* Zr4MnPd [#124]: r2SCAN meta-GGA normalized volume derivative of the magnetic moment, (V/M)(dM/dV) 1.48, bulk modulus of elasticity 108 GPa